crystal  symmetry  theory  unit cell volume (Z = 2) [Å³]
InPS4  I-4  PET-OMAD-S (machine-learned potential)  287.7